Computed values

We ran rev-vdW-DF2 on Pd2SiS6 in C2/m and found that its cell volume V is 339.4 Å³ and its number of formula units Z is 2.
When AgCuCdSiSe4 in I-4 is calculated with SevenNet-0 (machine-learned potential), the cell volume V is 396.3 Å³ and the number of formula units Z is 2.
When LiPd2 intermetallic in Fd-3m is calculated with DFT-r2SCAN, the cell volume V (Z = 8) is 396.2 Å³.
We ran DFT-HSE06 on Pd4Ag2Hg intermetallic in Immm and found that its cell volume V (14 atoms) is 230.0 Å³.
We ran DFT-r2SCAN on In2S2Se in Imm2 and found that its cell volume V (10 atoms) is 277.6 Å³.
We ran DFT-PBEsol on Cu2Al2Se3S in Pm and found that its cell volume V is 193.1 Å³, its number of formula units Z is 1 and its volume per atom is 24.14 Å³.
When aluminum selenide (Al2Se3) in P61 is calculated with HSEsol, the cell volume V (Z = 6) is 738.9 Å³.
When Pd2In3 intermetallic in P-3m1 is calculated with PET-MAD-S 1.6 (machine-learned potential), the cell volume V (Z = 1) is 99.65 Å³.
We ran DFT-r2SCAN on indium tin antimonide (In4SnSb) in P4/mmm and found that its cell volume V is 162.0 Å³, its number of atoms in the cell is 6 and its volume per atom is 27.01 Å³.
We ran DFT-PBE on thio-LISICON Li4GeS4 and found that its cell volume V (36 atoms) is 683.3 Å³.
When TiMo2Au intermetallic in P42/mmc is calculated with DFT-r2SCAN, the cell volume V is 128.0 Å³, the number of formula units Z is 2 and the volume per atom is 16.00 Å³.
We ran MACE-MPA-0+D3(BJ) (machine-learned potential) on Sc3GaO6 in R3 and found that its cell volume V (hexagonal axes, Z = 3) is 337.7 Å³ and its volume per atom is 11.26 Å³.
We ran r²SCAN+rVV10 on Sc5PTe5 in C2/m and found that its cell volume V is 564.5 Å³ and its number of atoms in the cell is 22.
We ran DFT-r2SCAN on Na12Ba intermetallic in I4/mmm and found that its cell volume V (26 atoms) is 1049 Å³.
We ran r²SCAN+rVV10 on GeMoO5 in P4/nmm and found that its cell volume V is 178.6 Å³ and its number of atoms in the cell is 14.
We ran GFN1-xTB (tight binding) on ordered In0.5Ga0.5N in R3m and found that its cell volume V (hexagonal axes, 12 atoms) is 179.3 Å³ and its volume per atom is 14.94 Å³.
When LaMg2Co intermetallic in Cmcm is calculated with DFT-r2SCAN, the cell volume V (16 atoms) is 358.2 Å³ and the volume per atom is 22.39 Å³.
We ran PBE+D3(BJ) on 2H epsilon-GaSe and found that its cell volume V (Z = 4) is 195.4 Å³ and its volume per atom is 24.42 Å³.
When CoPt intermetallic in Pm-3m is calculated with DFT-PBEsol, the cell volume V is 26.16 Å³, the number of formula units Z is 1 and the volume per atom is 13.08 Å³.
When vanadium copper silicide (VCuSi2) in I-4m2 is calculated with DFT-r2SCAN, the cell volume V is 97.84 Å³ and the number of atoms in the cell is 8.
When calcium germanide (CaGe) in Cmcm is calculated with PET-OMat-S (machine-learned potential), the cell volume V is 201.1 Å³ and the number of formula units Z is 4.
We ran r²SCAN+SOC on Ti2CN in Pnnm and found that its cell volume V is 78.84 Å³, its number of formula units Z is 2 and its volume per atom is 9.854 Å³.
We ran DFT-r2SCAN on cobalt titanium oxide (CoTiO3) in Pnma and found that its cell volume V is 197.8 Å³ and its number of atoms in the cell is 20.
When silver nickel sulfide (AgNiS2) in P63/mmc is calculated with DFT-r2SCAN, the cell volume V is 139.6 Å³, the number of formula units Z is 2 and the volume per atom is 17.45 Å³.
When Re3B in Cmcm is calculated with DFT-PBE, the cell volume V is 199.9 Å³ and the number of atoms in the cell is 16.
When MgTiGa2 in P4/mmm is calculated with DFT (LDA), the cell volume V is 62.10 Å³ and the number of atoms in the cell is 4.
When lanthanum sulfide (LaS2) in C2/m is calculated with DFT-r2SCAN, the cell volume V is 313.1 Å³, the number of atoms in the cell is 12 and the volume per atom is 26.10 Å³.
When ordered K2PbPBr0.5Cl0.5 in Immm is calculated with PBE+D3 (remark: doubtful: the k-mesh, or the interpolation on it, may be too coarse), the cell volume V (20 atoms) is 696.0 Å³.
When indium titanium fluoride (In2TiF6) in C2/m is calculated with r²SCAN+rVV10, the cell volume V is 303.4 Å³, the number of formula units Z is 2 and the volume per atom is 16.86 Å³.
We ran DFT-HSE06 on ordered In0.2Al0.8As0.2P0.2Sb0.6 in Cm and found that its cell volume V is 538.0 Å³ and its number of atoms in the cell is 20.
When RaBrF in P4/nmm is calculated with DFT-r2SCAN, the cell volume V (Z = 2) is 165.7 Å³.
We ran DFT-PBEsol on ordered BaEuIn0.5Ga1.5Al2 in I4mm and found that its cell volume V is 617.0 Å³ and its number of atoms in the cell is 24.